Calculated properties

Crystal, Space group, Case, Method, Remark, Result
orthorhombic YIrGe, No. 62, -, "Meep, on r2SCAN", -, contrast of the mask's dense lines 96.6 %; mask's difference in best focus between two pitches 5.6 nm
trigonal W3MoSe4S4, No. 156, -, r2SCAN+rVV10, -, electron density of states mass 1.2 m_e; effective density of conduction states at 300 K 3.5e+19 per cm³; distance to the next conduction band 0.32 eV; hole mass 0.98 m_e; hole density of states mass 0.92 m_e; effective density of valence states at 300 K 2.2e+19 per cm³
orthorhombic RbMoO3(IO3), No. 33, Sr substitutional on Rb, r2SCAN with HSE06 band edges, further charges may be stable, emission width at 300 K (hole capture at charge 0) 0.63 eV
monoclinic Ca2EuSbO6, No. 7, -, r²SCAN, -, magnetisation 0.53 T